{"compound": "La2PtO4", "space_group": "Cmce", "method": "HSE06 with independent particles", "ε∞ (HSE06-IPA)": 5.04, "HSE06 absorption coefficient at 193 nm [per μm]": 55.45}